Simulation summary

| crystal | space group | functional | result |
|---|---|---|---|
| TiIrCu | Cmcm | DFT-r2SCAN | quadrupole coupling size (Cu) 21.7 MHz; highest NQR line (Cu) 10.8 MHz |
| monoclinic Mn1 Pd4 Zn1 | C2/m | DFT-r2SCAN | quadrupole coupling size (Zn) 2.84 MHz; highest NQR line (Zn) 0.755 MHz |
| monoclinic Ba2 La1 O6 Ta1 | P21/c | DFT-r2SCAN | quadrupole coupling size (La) 24.2 MHz; highest NQR line (La) 4.94 MHz; field gradient Vzz (Ta) -1.97 ×10²¹ V/m²; field gradient's asymmetry (Ta) 0.81; quadrupole coupling size (Ta) 151 MHz; highest NQR line (Ta) 30.1 MHz |
| InGeTe3 | P-31m | r²SCAN+rVV10 | quadrupole coupling size (Ge) 22.7 MHz; highest NQR line (Ge) 3.78 MHz; field gradient Vzz (Te) 37.5 ×10²¹ V/m²; field gradient's asymmetry (Te) 0.05 |
| anhydrite (CaSO4) | - | DFT-r2SCAN | quadrupole coupling size (S) 0.948 MHz; highest NQR line (S) 0.478 MHz |
| Zr2TiPt4Sb4 | I-42m | DFT-r2SCAN | quadrupole coupling size (Ti) 6.44 MHz; highest NQR line (Ti) 1.38 MHz |
| monoclinic Cs2 Hf2 Mg1 Te6 | C2/m | r²SCAN+rVV10 | quadrupole coupling size (Mg) 1.57 MHz; highest NQR line (Mg) 0.443 MHz; field gradient Vzz (Hf) -3.89 ×10²¹ V/m²; field gradient's asymmetry (Hf) 0.17; quadrupole coupling size (Hf) 317 MHz; highest NQR line (Hf) 67.8 MHz |
| Ta2Mn3Fe | P63/mmc | DFT-r2SCAN | quadrupole coupling size (Mn) 18.3 MHz; highest NQR line (Mn) 5.27 MHz; field gradient Vzz (Fe) -3.88 ×10²¹ V/m²; field gradient's asymmetry (Fe) 0.14 |
| orthorhombic Ba1 Bi1 I1 O2 | Cmcm | DFT-r2SCAN | quadrupole coupling size (Bi) 321 MHz; highest NQR line (Bi) 52.5 MHz; field gradient Vzz (O) 5.72 ×10²¹ V/m²; field gradient's asymmetry (O) 0.78; quadrupole coupling size (O) 3.54 MHz; highest NQR line (O) 0.971 MHz |
| HfTiSbAs | P-3m1 | DFT-r2SCAN | quadrupole coupling size (Ti) 6.62 MHz; highest NQR line (Ti) 1.42 MHz; field gradient Vzz (Sb) -3.79 ×10²¹ V/m²; field gradient's asymmetry (Sb) 0.00; quadrupole coupling size (Sb) 49.7 MHz; highest NQR line (Sb) 14.9 MHz |
| V4Mo4Cr | I4/mmm | DFT-r2SCAN | quadrupole coupling size (Cr) 3.56 MHz; highest NQR line (Cr) 1.78 MHz |
| cubic Ag6 Ca3 Mg2 | Im-3m | DFT-r2SCAN | quadrupole coupling size (Mg) 8.04 MHz; highest NQR line (Mg) 2.41 MHz; field gradient Vzz (Ag) 7.19 ×10²¹ V/m²; field gradient's asymmetry (Ag) 0.71 |
| trigonal Cs2 I3 Rb1 | P-3m1 | r²SCAN+rVV10 | quadrupole coupling size (Rb) 2.73 MHz; highest NQR line (Rb) 1.36 MHz |
| monoclinic Ga4 Li1 O8 V1 | C2/m | r²SCAN+U | quadrupole coupling size (V) 7.96 MHz; highest NQR line (V) 1.62 MHz |
| orthorhombic Al1 La2 Mg1 Te5 | Cmc21 | r²SCAN+rVV10 | quadrupole coupling size (Al) 2.95 MHz; highest NQR line (Al) 0.839 MHz |
| Zr2Pt4AlSi3 | P-4m2 | DFT-r2SCAN | quadrupole coupling size (Al) 3.43 MHz; highest NQR line (Al) 1.03 MHz |